Calculated properties

1. vanadium monoxide (VO) in #59, double counting: following, bands: r2scan, kelvin: 600: r2SCAN+DMFT at 600 K, paramagnetic paramagnetic bandgap Eg calculated with DMFT 2.5 eV, largest PM-state long-lived site magnetic moment along one axis calculated with DMFT 2.90 μB, largest single-axis instantaneous local moment from dynamical mean-field theory 2.94 μB
2. AlNi3O6 in #146, double counting: following, bands: pbesol, kelvin: 600: PBEsol+DMFT at 600 K, paramagnetic paramagnetic bandgap Eg calculated with DMFT 0.0 eV, largest PM-state long-lived site magnetic moment along one axis calculated with DMFT 1.65 μB, largest single-axis instantaneous local moment from dynamical mean-field theory 1.77 μB